Q: What does HSE06 give for tetragonal RuRb3OF5 [I4mm, tetragonal]?
A: The calculated smallest direct band-gap energy Eg,dir is 3.31 eV.

Task: estimate the r²SCAN+rVV10 result for monoclinic Ag2Te2S [C2/m, monoclinic].
Answer: B0 52 GPa